CoAl2O4 (cobalt aluminate) in Fd-3m | r2SCAN+U | site-averaged Co spin moment (incl. induced contributions): 3 μ_B
huntite-type terbium iron borate | r2SCAN+U | site-averaged Fe spin moment (incl. induced contributions): 5 μ_B
FrTi2Cl7 in P21/m | r2SCAN+U+rVV10 | site-averaged Ti spin moment (incl. induced contributions): 1 μ_B